crystal  space group  method  result
CuPd$_{2}$  P6$_{3}$/mmc, no. 194  r2SCAN-L  unit cell volume 85.59 Å³; number of atoms in the cell 6
LiGaS2  I-42d  DFT (r2SCAN)  unit cell volume 319.7 Å³; number of formula units Z 4
SbB$_{3}$N$_{4}$  Pmm2, no. 25  PBE+D3(BJ)  unit cell volume (Z = 1) 104.8 Å³
Pt$_{9}$CrSc$_{2}$  P4/mmm, no. 123  DFT (r2SCAN)  cell volume V 186.1 Å³; number of formula units Z 1
Ti$_{2}$SiGe$_{3}$  Amm2, no. 38  hybrid DFT (HSE06)  unit cell volume 185.1 Å³; number of formula units Z 2
HfCu$_{2}$Br$_{6}$  R$\bar{3}$, no. 148  r2SCAN+D4  cell volume (hexagonal axes) 732.0 Å³; number of atoms in the cell 27
AlInN$_{2}$  P3m1, no. 156  PW91  unit-cell volume 215.5 Å³; number of formula units Z 4
Te$_{6}$O$_{11}$Br$_{2}$  Cmcm, no. 63  DFT (PBE)  conventional cell volume 1371 Å³; number of formula units Z 4; volume per atom 18.04 Å³